Simulation summary

r2SCAN + spin-orbit coupling run on ZrCoNi (space group Imma) finished: Co orbital moment for magnetization along the b axis = 0.061 μB, Ni orbital moment for magnetization along the b axis = 0.000 μB
DFT-r2SCAN run on Zr5Sn3C (space group P63/mcm) finished: volume-normalized absorption cross section of a small nanosphere in water (400–700 nm) = 12 μm²/μm³, volume-normalized absorption cross section of a small nanosphere in water (700–1350 nm) = 4.9 μm²/μm³
DFT-HSE06 run on C2CdN4Sr (space group R-3m, no. 166) finished: E_f = -0.35 eV atom⁻¹
DFT-r2SCAN run on La2N3Rh (space group Immm, no. 71) finished: DOS(EF) = 0.35 per eV per atom